CuFeO₂ (space group R3c), transition: either
functional: HSE06 fit to orders
Curie-Weiss temperature by the fit to orders in HSE06: -972 K

Ga₂TeS₂ (space group Cc), V(S), position 4a, x/a = 0.19, y/b = 0.09, z/c = 0.61
functional: r²SCAN+rVV10 with HSE06 band edges
zero phonon line (hole capture at charge -1): 1.89 eV
relaxation energy (hole capture at charge -1): 0.48 eV
mean phonon energy (hole capture at charge -1): 20 meV
lower bound on the Huang Rhys factor (hole capture at charge -1): 23.8
classical barrier to nonradiative capture (hole capture at charge -1): 1.02 eV
emission peak if radiative (hole capture at charge -1): 1.40 eV

YbCuAs₂ (space group P4/nmm)
functional: r²SCAN
band centre from the Fermi level (filled shells, As 4s): -10.88 eV
electrons per atom (filled shells, As 4p): 3.6
band centre from the Fermi level (filled shells, As 4p): -3.10 eV

PrAuSn (space group P63mc)
functional: HSE06
magnetic moment: 0.7 μB/atom